{"compound": "B20 nickel monosilicide", "space_group": "P2_13", "method": "GGA-PBEsol", "ρ_ph(300 K) along the most conductive axis [μΩ cm]": 33.71, "ratio of the resistivity along the least conductive direction to that along the most conductive": 1.00, "electrical resistivity of a square nanowire 8 nm wide at room temperature [μΩ cm]": 59.7}